Simulation summary

According to PET-MAD-S 1.6 (machine-learned potential), Ca2Ta2O7 (space group C2/m) has a volume of the unit cell of 351.7 Å³ and a number of formula units Z of 2.
At the r²SCAN level, Sc3Sn2Si3 (space group P-62m) shows a unit cell volume of 160.7 Å³ and a number of atoms in the cell of 8.
According to rev-vdW-DF2, Np$_{2}$O$_{2}$IBr (space group Imma) has a unit-cell volume of 543.6 Å³ and a number of formula units Z of 4.
According to HSE06, NbPt$_{2}$Ni (space group C2/m) has a cell volume of 116.1 Å³ and a number of atoms in the cell of 8.
At the r²SCAN+U level, BaNiF$_{5}$ (space group P2$_{1}$2$_{1}$2$_{1}$) shows a volume of the conventional unit cell (Z = 4) of 379.1 Å³ and a volume per atom of 13.54 Å³.
According to r²SCAN, In$_{2}$Bi$_{2}$S$_{2}$SeTe$_{3}$ (space group Imm2) has a conventional cell volume of 584.2 Å³ and a number of formula units Z of 2.
According to HSE06, Ti$_{2}$GaAl (space group Fm-3m) has a unit-cell volume of 251.1 Å³ and a number of formula units Z of 4.
At the r²SCAN level, WC-type NbN (space group P-6m2) shows a cell volume of 21.72 Å³ and a number of atoms in the cell of 2.
At the OFR2 level, K2TaNbO6 (space group Imm2) shows a unit cell volume of 255.4 Å³ and a number of formula units Z of 2.
At the PBEsol level, BaCaZr$_{2}$O$_{6}$ (space group Pmm2) shows a unit cell volume of 144.0 Å³, a number of formula units Z of 1 and a volume per atom of 14.40 Å³.
At the MACE-MPA-0 (machine-learned potential) level, NaICl$_{2}$ (space group P6$_{3}$/mmc) shows a cell volume V (8 atoms) of 278.2 Å³.
According to r²SCAN+D3(BJ), beryllium telluride (space group P4/nmm) has a cell volume V (4 atoms) of 94.68 Å³.
According to r²SCAN+rVV10, Sr$_{3}$SnSe$_{4}$ (space group Pm-3m) has a unit cell volume of 236.5 Å³ and a number of formula units Z of 1.
At the PBE level, hafnium oxide (space group Pbcn) shows a volume of the unit cell (Z = 4) of 149.6 Å³.
According to r²SCAN, MgBe$_{2}$S$_{3}$ (space group Cc) has a conventional cell volume (24 atoms) of 404.9 Å³ and a volume per atom of 16.87 Å³.
At the PBE+D3(BJ) level, VSnS4 (space group P2/m) shows a cell volume V (Z = 1) of 116.9 Å³.
At the r²SCAN+U+rVV10 level, KAgMoBr$_{6}$ (space group C2/c) shows a unit-cell volume (Z = 4) of 1158 Å³.
At the r²SCAN level, ZrSiTe (space group P4/nmm) shows a volume of the conventional unit cell (6 atoms) of 139.7 Å³.
According to r²SCAN, perovskite-type rubidium niobate (space group Amm2) has a unit cell volume (Z = 2) of 137.9 Å³ and a volume per atom of 13.79 Å³.
According to HISS, Sn4PbGeSi2 (space group I-4) has a unit cell volume of 468.6 Å³, a number of formula units Z of 2 and a volume per atom of 29.29 Å³.
According to r²SCAN+rVV10+SOC, PbSb$_{2}$S$_{2}$Te$_{2}$ (space group R-3m) has a unit cell volume (hexagonal axes) of 605.2 Å³ and a number of formula units Z of 3.
At the MACE-MPA-0 (machine-learned potential) level, hafnium disilicide (space group P6/mmm) shows a conventional cell volume of 50.59 Å³ and a number of atoms in the cell of 3.
At the r²SCAN level, Sr4CoNbO8 (space group Cmmm) shows a unit-cell volume (28 atoms) of 375.2 Å³ and a volume per atom of 13.40 Å³.
At the r²SCAN level, CsBaHfNbO$_{6}$ (space group F-43m) shows a unit-cell volume (40 atoms) of 571.6 Å³.